Computed values

cubic Ca3Cl3P by LDA => unit cell volume 170.0 Å³, number of formula units Z 1
orthorhombic Co3GdNi2 [Cmmm] by MACE-MPA-0 (machine-learned potential) (remark: not the ground state) => volume of the unit cell (Z = 2) 166.3 Å³, volume per atom 13.86 Å³
orthorhombic Cs3InMgSn3 [P2_12_12_1] by r²SCAN => volume of the unit cell 1491 Å³, number of atoms in the cell 32
monoclinic PtS4W [P2/m] by PBE+D3(BJ) => unit cell volume (Z = 1) 109.8 Å³
monoclinic Al3As4In2Sb [Cm] by LC-ωPBE => cell volume V 499.6 Å³, number of atoms in the cell 20
WMoSSe3 [P3m1] by rev-vdW-DF2 => unit-cell volume (6 atoms) 119.2 Å³, volume per atom 19.86 Å³
Sr2RuSnO6 [I4/m] by GGA-PBEsol => unit cell volume (20 atoms) 253.4 Å³, volume per atom 12.67 Å³
Mn3Si [P63/mmc] by r²SCAN (remark: not the ground state; doubtful) => volume of the conventional unit cell (8 atoms) 103.9 Å³, volume per atom 12.99 Å³
triclinic OSSb2Se [P-1] by HSE06+D3 => cell volume (Z = 4) 432.0 Å³
tetragonal AgCuSr [I-4m2] by r²SCAN => cell volume V 296.3 Å³, number of atoms in the cell 12
hexagonal ReS2Te2W [P-6m2] by r2SCAN+D3(BJ) => conventional cell volume (Z = 1) 129.7 Å³
trigonal Ag2BaMgO8V2 [P-3] by r²SCAN => volume of the conventional unit cell 189.6 Å³, number of atoms in the cell 14, volume per atom 13.54 Å³
monoclinic SeTeTi [Cm] by LDA => unit cell volume 415.2 Å³, number of atoms in the cell 18, volume per atom 23.07 Å³
monoclinic BaN2 (barium pernitride) [C2/c] by r2SCAN+rVV10 => cell volume V (12 atoms) 218.8 Å³
ZnGaAlTiN4 [Pc] by r²SCAN => cell volume 182.9 Å³, number of atoms in the cell 16
Mn2Ni4MgSi [R-3m] by SevenNet-l3i5 (machine-learned potential) => unit cell volume (hexagonal axes) 291.6 Å³, number of formula units Z 3
α-cristobalite BeF2 [P41212] by r²SCAN => cell volume (Z = 4) 139.6 Å³, volume per atom 11.63 Å³
hexagonal CrLaP3 [P6_3/mmc] by GGA-PBE => unit cell volume (10 atoms) 176.8 Å³
tetrataenite (FeNi) by EAM (force field) => volume of the conventional unit cell (2 atoms) 20.64 Å³
tetragonal AlV5Zn2 [I4/mmm] by GGA-PBEsol => conventional cell volume (Z = 2) 211.8 Å³, volume per atom 13.24 Å³
orthorhombic Br2I2PdRb2 [Pmm2] by r2SCAN+rVV10 => volume of the unit cell (7 atoms) 278.4 Å³
rhombohedral ordered Mg0.2Zn0.8S [R3m] by PET-OMat-S (machine-learned potential) => unit-cell volume (hexagonal axes, 30 atoms) 623.1 Å³
tetragonal GeTiV [I4/mmm] by PET-OMat-S (machine-learned potential) => volume of the unit cell (12 atoms) 182.2 Å³, volume per atom 15.18 Å³
cubic Hg3Se4Zn [P-43m] by LDA => unit cell volume 209.4 Å³, number of formula units Z 1
orthorhombic Mg2N3V [Cmc2_1] by r²SCAN => unit cell volume (Z = 4) 288.0 Å³
rhombohedral EuRaTe2 [R-3m] by r2SCAN+rVV10 => cell volume V (hexagonal axes, 12 atoms) 485.9 Å³, volume per atom 40.49 Å³
triclinic AgBa2C [P-1] by r²SCAN => volume of the conventional unit cell (80 atoms) 2846 Å³, volume per atom 35.57 Å³
Hf2NbAl [P4/mmm] by MACE-MPA-0 (machine-learned potential) => unit cell volume 76.60 Å³, number of atoms in the cell 4, volume per atom 19.15 Å³
rhombohedral Al2As2Ca [R-3m] by PET-OMAD-S (machine-learned potential) => cell volume V (hexagonal axes, Z = 3) 343.5 Å³
orthorhombic ClPaSe2 [Cmcm] by optB86b-vdW => unit cell volume (16 atoms) 406.6 Å³, volume per atom 25.41 Å³
RuCo2Ni [P4/mmm] by GGA-PBE => cell volume V (Z = 1) 46.70 Å³
orthorhombic BaCa2Cu2N2Sr [Amm2] by HSE => volume of the conventional unit cell 362.7 Å³, number of formula units Z 2